compound & symmetry & theory & remark & result \\
\hline
SrO2 & I4/mmm & r2SCANh & - & total spin moment 0.00 μB per formula unit \\
Mn$_2$Ir & #227 & optB88-vdW & another spin order may be lower & net magnetic moment 1.70 μB per formula unit \\
BaHf$_6$N$_9$ & #148 & r2SCAN meta-GGA & - & total spin moment 0.00 μB/formula unit \\
FeBr3 & R-3 & r2SCAN+rVV10 & - & net moment 0.00 μB per formula unit \\
Re$_2$Fe$_{21}$C$_6$ & #225 & DFT (PBE) & another spin order may be lower & net magnetic moment 34.08 μB/formula unit \\
ScAu$_2$In & #225 & r2SCAN meta-GGA & - & magnetic moment 0.00 μB per formula unit \\
ZrV$_2$TaN$_4$ & #10 & r2SCAN meta-GGA & another spin order may be lower & total spin moment per formula unit 3.70 μB \\
Cs$_4$RbCl$_5$ & #63 & DFT (PBE) & - & total spin moment per formula unit 0.00 μB \\